Simulation summary

compound  space group  case  method  result
zinc nickel sulfide ZnNi3S4  P-43m  -  PBEsol+DMFT  γ 22.440 mJ/(mol K²)
tungsten titanium boride W2TiB2  P4/mbm  -  PBEsol+DMFT  γ 2.920 mJ/(mol K²)
calcium nickel hydride Ca5Ni16H19  P4/mmm  double counting: fixed, bands: pbesol, kelvin: 600  PBEsol+DMFT at 600 K with a fixed double counting  magnetic-ion contribution to the states at the poorer edge of the DMFT gap (0 if there is no gap or a wide band sets it) 0.00 %; electronic heat capacity coefficient by DMFT 104 mJ/(mol K²)
CdGaSbTe  R3m  -  r²SCAN+rVV10, harmonic, at constant volume  harmonic vibrational heat capacity at 298 K calculated with r2SCAN 96.4 J/(mol K)
LaIBr  Cmcm  -  r²SCAN+rVV10  convex hull distance ΔE_hull 23 meV per atom; cohesive energy (E_coh) 4.23 eV atom⁻¹; DOS at E_F 0.34 per eV per atom; Sommerfeld constant without mass enhancement 2.37 mJ/(mol K²); density 5.72 g/cm^3; energy of formation including the spin-orbit interaction -1.834 eV atom⁻¹
magnesium rhodium silver boride MgRh2AgB  P4/mmm  -  PBEsol+DMFT  γ 1.535 mJ/(mol K²)
strontium cobalt silicide SrCoSi  P4/nmm  -  PBEsol+DMFT  γ 4.257 mJ/(mol K²)
Pu2Cs3Br5Cl2  I4/mmm  -  r²SCAN+rVV10  convex hull distance ΔE_hull 84 meV per atom; cohesive energy (E_coh) 3.65 eV atom⁻¹; DOS at E_F 0.10 per eV per atom; Sommerfeld constant without mass enhancement 2.6 mJ/(mol K²); density 4.64 g/cm^3; energy of formation including the spin-orbit interaction -1.926 eV atom⁻¹
Mg2Se3O8  C2/c  -  r²SCAN  vibrational entropy at 50 K 21 J/(mol K); vibrational entropy at 100 K 68 J/(mol K); vibrational entropy at 200 K 168 J/(mol K); vibrational entropy at 298 K 255 J/(mol K); vibrational entropy at 600 K 445 J/(mol K); vibrational entropy at 1000 K 602 J/(mol K)
lanthanum platinum germanide LaPt2Ge2  P2_1/m  -  r²SCAN  convex hull distance ΔE_hull 11 meV per atom; cohesive energy (E_coh) 5.64 eV atom⁻¹; DOS at E_F 0.49 per eV per atom; Sommerfeld constant without mass enhancement 5.70 mJ/(mol K²); density 11.48 g/cm^3; energy of formation including the spin-orbit interaction -1.018 eV atom⁻¹
intermetallic La2PtAu  Amm2  -  r²SCAN  convex hull distance ΔE_hull 13 meV per atom; cohesive energy (E_coh) 5.32 eV atom⁻¹; DOS at E_F 0.82 per eV per atom; Sommerfeld constant without mass enhancement 7.72 mJ/(mol K²); density 10.51 g/cm^3; energy of formation including the spin-orbit interaction -1.074 eV atom⁻¹
intermetallic CuAgAuIn  F-43m  -  r²SCAN  convex hull distance ΔE_hull 108 meV per atom; cohesive energy (E_coh) 3.18 eV atom⁻¹; DOS at E_F 0.26 per eV per atom; Sommerfeld constant without mass enhancement 2.44 mJ/(mol K²); density 11.77 g/cm^3; energy of formation including the spin-orbit interaction -0.042 eV atom⁻¹
europium palladium silicide Eu2PdSi3  P6/mmm  -  r²SCAN  convex hull distance ΔE_hull 0.0 meV per atom; cohesive energy (E_coh) 4.55 eV atom⁻¹; DOS at E_F 0.75 per eV per atom; Sommerfeld constant without mass enhancement 10.68 mJ/(mol K²); density 6.40 g/cm^3
yttrium cobalt phosphide YCo2P2  P4/nmm  (100) face, 5.8 Å thick  PBEsol+DMFT  γ 24.655 mJ/(mol K²)
ordered MgSiP1.5As0.5  C2  -  PET-OMAD-S (machine-learned potential)  lowest Γ-point phonon frequency excluding acoustic modes (imaginary reported as negative) 95.20 cm^-1; average linear thermal expansion coefficient at 300 K 4.671 ppm/°C; Grüneisen γ(300 K) 0.573; isobaric heat capacity at 300 K 85.28 J/(mol K); entropy at 298.15 K 99.20 J/(mol K)
intermetallic TaVIr2  I-4m2  -  PBEsol+DMFT  γ 11.116 mJ/(mol K²)